[DFT-r2SCAN] CaCu3Ga2Sb2O12 (Pn-3, cubic): vibrational free energy (50 K) = 68 meV/atom, vibrational free energy (100 K) = 67 meV/atom, vibrational free energy (200 K) = 59 meV/atom, vibrational free energy (298 K) = 44 meV/atom, vibrational free energy (600 K) = -38 meV/atom, vibrational free energy (1000 K) = -202 meV/atom
[r2SCAN+rVV10] C7H10O5 (P1): vibrational free energy (50 K) = 220 meV/atom, vibrational free energy (100 K) = 219 meV/atom, vibrational free energy (200 K) = 214 meV/atom, vibrational free energy (298 K) = 206 meV/atom, vibrational free energy (600 K) = 164 meV/atom, vibrational free energy (1000 K) = 75 meV/atom
[DFT-r2SCAN] Y2HfO5 (Pnma, orthorhombic): vibrational free energy (50 K) = 62 meV/atom, vibrational free energy (100 K) = 60 meV/atom, vibrational free energy (200 K) = 51 meV/atom, vibrational free energy (298 K) = 34 meV/atom, vibrational free energy (600 K) = -57 meV/atom, vibrational free energy (1000 K) = -232 meV/atom
[DFT-r2SCAN] A15 Mo3Ga: vibrational free energy (50 K) = 37 meV/atom, vibrational free energy (100 K) = 35 meV/atom, vibrational free energy (200 K) = 21 meV/atom, vibrational free energy (298 K) = -4 meV/atom, vibrational free energy (600 K) = -121 meV/atom, vibrational free energy (1000 K) = -335 meV/atom